r2SCAN and r2SCAN+rVV10 run on molybdenum oxide (MoO₃) (Pc, #7) finished: maximum Pockels coefficient r_max = 52.3 pm/V, (n³r)_max = 793 pm/V, max. EO figure of merit n³r/ε_r (ε_r parallel to the field) = 31.0 pm/V